DFT results

Ba3Mg7Pt4 [C2/m] / DFT-r2SCAN / reflectance at 450 nm: 50 % / reflectance at 550 nm: 61 % / reflectance at 633 nm: 61 % / reflectance at 650 nm: 62 %
K2BaMo2O8 [R-3m], electrons as charge carriers / r2SCAN+SOC / Seebeck coefficient at room temperature and a carrier concentration of 1e+18 cm⁻³: -718 uV/K / Seebeck coefficient at room temperature and a carrier concentration of 1e+19 cm⁻³: -520 uV/K / Seebeck coefficient at room temperature and a carrier concentration of 1e+20 cm⁻³: -323 uV/K / Seebeck coefficient at room temperature and a carrier concentration of 1e+21 cm⁻³: -137 uV/K
LaAgZn [C2/m] / DFT-r2SCAN / shear modulus G: 15.1 GPa / tensile modulus: 41.8 GPa / Poisson's ratio: 0.38 / theoretical density: 7.41 g cm⁻³ / bulk modulus −V(∂P/∂V): 55.7 GPa / universal anisotropy index A^U: 0.78
Ba3Zn2In3 [Cmcm] / DFT-r2SCAN / electric field gradient (EFG) Vzz at zinc nuclei: 2.39 ×10²¹ V/m² / (Vxx − Vyy)/Vzz at the Zn site: 0.04 / Zn NQCC (absolute value): 7.04 MHz / max. NQR freq. (Zn): 2.11 MHz
zircon-type HfSiO4, interstitial Mg (Mg(i)) diffusion, doubly positive / RPA+ on r2SCAN's orbitals (remark: this method missed its lab check) / migration barrier along [0 0 1]: 0.34 eV
Lu2Cu2O2SeS [P4mm] / r2SCAN shifted to the HSE06 gap / RI at 589 nm (polarization ⊥ c): 2.81 / index of refraction for c-polarized light (589 nm): 2.65
β-Si3N4 [P63/m], P on Si's site next to interstitial H / DFT-HSE06 (remark: some electrons of P_Si–H_i(-4) may be the host's own; P_Si–H_i(-4) may not be converged) / metastable ε(3−/4−) − Ev: 4.86 eV / metastable Ec − ε(3−/4−): 0.92 eV
Ti3NbV2(PO4)6 [R3] / r2SCAN+U / formation enthalpy: -2.72 eV/atom
P63/mmc Nd(0001) on R-3m RbTmO2(0001) / r2SCAN+rVV10 / shortest interatomic distance across the interface: 4.29 Å / interfacial dipole shift: 1.81 eV
Sc5YN6 [P2/m] / DFT-r2SCAN / mean distance between the yttrium site and the 6 closest atoms: 2.346 Å
Hf3Zr3CuSb2 [P-62m] / DFT-r2SCAN / wavelength of the reflectance dip: 630 nm / dip reflectivity R_dip: 48 %
Rh2Sb [Pnma] / DFT-r2SCAN / real part of the dielectric constant at a wavelength of 633 nm: 0.74 / imaginary part of the dielectric function at 633 nm: 22